Simulation summary

[DFT-r2SCAN] Li5Tl2 (R-3m): cell volume V (hexagonal axes, Z = 3) = 388.7 Å³, volume per atom = 18.51 Å³
[PET-MAD-S 1.6 (machine-learned potential)] monoclinic Nb₂Se₃ (P2₁/m): unit cell volume = 208.8 Å³, number of atoms in the cell = 10
[rev-vdW-DF2] orthorhombic HgCs₂Cl₄ (Pnma): unit-cell volume (Z = 4) = 981.7 Å³, volume per atom = 35.06 Å³
[DFT-r2SCAN] orthorhombic GaCd₂LiS₄ (Pmn2₁): unit cell volume (16 atoms) = 362.6 Å³
[DFT-r2SCAN] orthorhombic ordered PbCdS₁.₅Se₀.₅ (Pmm2): cell volume (8 atoms) = 249.5 Å³
[DFT-r2SCAN] tetragonal ZnAg₄Cu₂O₈ (I4/mmm): volume of the unit cell = 429.6 Å³, number of atoms in the cell = 30
[DFT-PBEsol] cubic SnCu₄Ag (F4̄3m): volume of the unit cell (24 atoms) = 334.7 Å³
[PET-OMat-S (machine-learned potential)] tetragonal FeMnLi₂O₄ (I4̄m2): volume of the conventional unit cell = 148.1 Å³, number of formula units Z = 2
[DFT-r2SCAN] BaLa2Mo2O3N4 (I4/mmm): unit-cell volume = 331.9 Å³, number of formula units Z = 2, volume per atom = 13.83 Å³
[DFT-r2SCAN] monoclinic Ga₉Ni₁₃ (C2/m): unit cell volume = 525.8 Å³, number of atoms in the cell = 44
[DFT (LDA)] Mg2SSe (P3m1): volume of the conventional unit cell = 96.50 Å³, number of formula units Z = 1
[MACE-MPA-0+D3(BJ) (machine-learned potential)] GaSb (P42/mnm): conventional cell volume (Z = 4) = 245.2 Å³, volume per atom = 30.64 Å³
[DFT-PBE] orthorhombic TaCaO₂N (Pmc2₁): unit cell volume = 250.8 Å³, number of atoms in the cell = 20
[DFT-PBEsol] tetragonal SnHf₈ (I4/mmm): volume of the unit cell (18 atoms) = 384.4 Å³, volume per atom = 21.35 Å³
[MACE-MPA-0 (machine-learned potential)] hexagonal AlNiAgHf (P6₃mc): volume of the unit cell (Z = 2) = 132.2 Å³
[PET-OMat-S (machine-learned potential)] Ni2AgCu4 (Imm2): unit cell volume (Z = 2) = 172.3 Å³
[rev-vdW-DF2] triclinic GaAgP₂Se₅S (P1): cell volume V = 232.9 Å³, number of atoms in the cell = 10, volume per atom = 23.29 Å³
[DFT-HSE06] SrRuCdH6 (R3m): unit cell volume (hexagonal axes) = 301.6 Å³, number of atoms in the cell = 27
[DFT-r2SCAN] monoclinic AlIn₂N₂As (Cm): unit cell volume = 202.8 Å³, number of formula units Z = 2
[DFT-r2SCAN] orthorhombic Ir₂Lu₃Ge₃ (Cmcm): unit cell volume = 609.3 Å³, number of formula units Z = 4
[DFT-r2SCAN] In3Ga2As3Sb2 (I-4m2): volume of the conventional unit cell = 573.5 Å³, number of atoms in the cell = 20
[PET-OMat-S (machine-learned potential)] tetragonal Ru₃TaAl₂ (P4/mmm): cell volume (Z = 1) = 86.72 Å³
[DFT-PBEsol] orthorhombic ZnHgCd₂Se₄ (Ima2): unit cell volume = 860.0 Å³, number of formula units Z = 4
[SevenNet-l3i5 (machine-learned potential)] cubic Ru₃Ge (Pm3̄m): conventional cell volume (4 atoms) = 57.03 Å³, volume per atom = 14.26 Å³
[DFT (LDA)] monoclinic ordered In₀.₈Al₀.₂P₀.₈As₀.₂ (Cm): cell volume V = 485.9 Å³, number of atoms in the cell = 20
[DFT-PBEsol] tetragonal Ga₈In₃Cd (P4̄m2): volume of the conventional unit cell (12 atoms) = 245.9 Å³, volume per atom = 20.49 Å³
[DFT-r2SCAN] cubic AlLu (Pm3̄m): volume of the conventional unit cell (Z = 1) = 42.58 Å³
[DFT-PBEsol] orthorhombic PtHfSi (Pnma): unit cell volume (Z = 4) = 189.0 Å³, volume per atom = 15.75 Å³
[DFT-r2SCAN] trigonal ZnCdO₂ (P3m1): volume of the conventional unit cell = 56.22 Å³, number of formula units Z = 1
[PBE+U] cubic Bi₄Pd₃Eu₃ (I4̄3d): cell volume = 1113 Å³, number of atoms in the cell = 40, volume per atom = 27.82 Å³
[DFT-r2SCAN] orthorhombic Zn₃La₃Si₂ (Cmcm): unit cell volume = 769.6 Å³, number of atoms in the cell = 32
[PET-OMAD-S (machine-learned potential)] monoclinic Cu₃PS₄ (Pc): volume of the conventional unit cell (16 atoms) = 277.0 Å³